Calculated properties

PBEsol gives hexagonal InS$_2$Sc [No. 194] (-1% biaxial strain in the (10-10) plane) a strain energy E$_s$ of 1.891 meV per atom, a ⟨σ$_∥$⟩ (tension positive) of -1.242 GPa and a reciprocal of the direction-averaged inverse hole effective mass of 0.280 m_0.

PET-OMAD-S (machine-learned potential) gives hexagonal BiCuO$_2$ [No. 194] a lowest zone-center optical phonon frequency (negative if imaginary) of 16.16 cm⁻¹.